DFT results

r2SCAN meta-GGA predicts that Ru3HgSiGe (space group I4/mmm) has a volume of the conventional unit cell of 342.9 Å³ and a number of atoms in the cell of 24.
r2SCAN+rVV10 predicts that CuGa₂AsTe₂ (space group I4̄m2) has a volume of the conventional unit cell (Z = 2) of 304.9 Å³.
PET-OMat-S (machine-learned potential) gives Ta₃MnFe₂ (space group P4/mmm) a volume of the conventional unit cell (Z = 1) of 86.09 Å³.
r2SCAN+U predicts that PbZnCo₂F₈ (space group P2/m) has a volume of the conventional unit cell of 161.3 Å³, a number of formula units Z of 1 and a volume per atom of 13.44 Å³.